Computed values

Q: What does r²SCAN give for a self-trapped electron in SrGaAlS4 (P4/nbm) (remark: no self-trapped carrier was found)?
A: The self-trapping energy is 0.00 eV.

Q: What does r²SCAN give for a self-trapped electron polaron in Zr2WO4(PO4)2 (Pbcn, orthorhombic)?
A: The self-trapping energy is 0.84 eV, the trap level below the conduction band edge is 2.08 eV, the strain energy of the distorted lattice is 1.24 eV and the hopping activation energy Ea is 0.18 eV.

Task: estimate the r²SCAN result for a self-trapped electron in BaMgO2 (Cmcm) (remark: no self-trapped carrier was found).
Answer: self-trapping energy 0.00 eV

Task: estimate the r²SCAN result for hole self-trapping in perovskite LaScO3.
Answer: self-trapping energy 0.35 eV, level position above the VBM 1.16 eV, strain energy of the distorted lattice 0.81 eV and hopping activation energy Ea 0.17 eV

Q: What does r²SCAN+rVV10 give for hole self-trapping in shcherbinaite (V2O5)?
A: The self-trapping energy is 0.38 eV, the level position above the VBM is 1.25 eV, the strain energy of the distorted lattice is 0.87 eV and the hopping activation energy Ea is 0.16 eV.

Task: estimate the r²SCAN result for a self-trapped electron polaron in BaMo3O10 (P21/c, monoclinic).
Answer: self-trapping energy 0.38 eV, trap level below the conduction band edge 0.94 eV, strain energy of the distorted lattice 0.56 eV and hopping activation energy Ea 0.04 eV

Q: What does r²SCAN give for a self-trapped electron in DyMoO4Cl (C2/m)?
A: The self-trapping energy is 0.74 eV, the trap level below the conduction band edge is 1.93 eV, the strain energy of the distorted lattice is 1.19 eV and the hopping activation energy Ea is 0.52 eV.

Q: What does r²SCAN give for hole self-trapping in filled skutterudite CeFe4P12 (Im-3, cubic) (remark: no self-trapped carrier was found)?
A: The self-trapping energy is 0.00 eV.

Q: What does r²SCAN+rVV10 give for a self-trapped hole in Rb2YScTe4 (P2/m) (remark: no self-trapped carrier was found)?
A: The self-trapping energy is 0.00 eV.

Q: What does r²SCAN+rVV10 give for a self-trapped electron polaron in HgBeTe2 (I-42d, tetragonal) (remark: no self-trapped carrier was found)?
A: The self-trapping energy is 0.00 eV.

Q: What does r²SCAN give for a self-trapped electron in tetragonal zircon BiVO4 (I41/amd)?
A: The self-trapping energy is 0.47 eV, the trap level below the conduction band edge is 1.04 eV, the strain energy of the distorted lattice is 0.57 eV and the hopping activation energy Ea is 0.17 eV.

Q: What does r²SCAN+rVV10 give for a self-trapped electron polaron in Cu2InAlTe4 (I-42m, tetragonal) (remark: no self-trapped carrier was found)?
A: The self-trapping energy is 0.00 eV.

Q: What does r²SCAN+rVV10 give for a self-trapped electron polaron in Sr2TbAlSe5 (Cmc21, orthorhombic) (remark: no self-trapped carrier was found)?
A: The self-trapping energy is 0.00 eV.

Q: What does r²SCAN+rVV10 give for hole self-trapping in Cd4BeSe5 (I-4, tetragonal) (remark: no self-trapped carrier was found)?
A: The self-trapping energy is 0.00 eV.

Task: estimate the r²SCAN result for hole self-trapping in KTaP2O6(P2O7) (P212121, orthorhombic).
Answer: self-trapping energy 1.39 eV, level position above the VBM 2.88 eV, strain energy of the distorted lattice 1.49 eV and hopping activation energy Ea 0.67 eV

Task: estimate the r²SCAN result for a self-trapped electron polaron in Sr4Cu2O7 (P21/c, monoclinic).
Answer: self-trapping energy 0.13 eV, trap level below the conduction band edge 0.39 eV and strain energy of the distorted lattice 0.26 eV